Computed values

bond-order (force field) predicts that Cd4Te3Se [P-43m] has a unit cell volume of 258.5 Å³ and a number of atoms in the cell of 8.
DFT-r2SCAN gives tetragonal TaVRu₂ [No. 123] a unit cell volume of 58.38 Å³ and a number of atoms in the cell of 4.